Simulation summary

r2SCAN+U gives FeHfSbO6 (P42nm) a paramagnetic Curie temperature θp of -40 K.

r2SCAN+U+rVV10 predicts that CoMg3Cl8 (R-3m) has a paramagnetic Curie temperature θp of -9.6 K.